At the MS0 level, CdBe3STe3 [R3m] shows a volume of the unit cell (hexagonal axes) of 552.0 Å³ and a number of atoms in the cell of 24.
According to PBEsol, Zn4PS2Cl [I4/mmm] has a volume of the unit cell of 263.4 Å³ and a number of formula units Z of 2.
According to r2SCAN, the Ta-Nb-W compound TaNb3W4 [Pmmm] has a volume of the unit cell of 134.5 Å³ and a number of formula units Z of 1.
At the PBEsol level, AgGaS2 [Pmn21] shows a volume of the unit cell of 171.8 Å³ and a number of formula units Z of 2.
At the r2SCAN level, cubic Laves phase YbPt2 shows a volume of the unit cell of 441.8 Å³ and a number of atoms in the cell of 24.
According to r²SCAN+rVV10, barium manganese scandium selenide (Ba2MnScSe5) [Cmc2_1] has a volume of the unit cell of 999.4 Å³ and a number of atoms in the cell of 36.
According to PBEsol, cadmium mercury zinc telluride (CdHg3ZnTe5) [R3m] has a volume of the unit cell (hexagonal axes) of 993.2 Å³ and a number of atoms in the cell of 30.
According to optB88-vdW, rock-salt TlBr [Fm-3m] has a volume of the unit cell (8 atoms) of 298.9 Å³ and a volume per atom of 37.36 Å³.
At the PBE level, Si8C7Ge [Pm] shows a volume of the unit cell (16 atoms) of 185.8 Å³ and a volume per atom of 11.61 Å³.
According to r²SCAN+U, CaCr2(PO4)2 [P-1] has a volume of the unit cell (52 atoms) of 640.6 Å³.
According to r²SCAN+rVV10, SnWS2Se2 [P-3m1] has a volume of the unit cell of 131.6 Å³ and a number of formula units Z of 1.
At the r2SCAN level, lanthanum copper tin sulfide (La3CuSnS7) [P6_3] shows a volume of the unit cell of 567.8 Å³ and a number of atoms in the cell of 24.
According to MS-B86bl, the Hf-Mn compound Hf4Mn [I4/m] has a volume of the unit cell of 193.9 Å³ and a number of atoms in the cell of 10.
At the r2SCAN level, YbAgGe [P-62m] shows a volume of the unit cell (Z = 3) of 185.5 Å³.
According to HISS, alpha-FeF3 (remark: not the ground state) has a volume of the unit cell (hexagonal axes, 24 atoms) of 323.6 Å³ and a volume per atom of 13.48 Å³.
At the r2SCAN level, GeTi3O8 [P312] (remark: doubtful: the cells may differ in a second way, such as a distortion that only some of them made, so their differences needn't come from the stated change) shows a volume of the unit cell of 547.0 Å³ and a number of formula units Z of 2.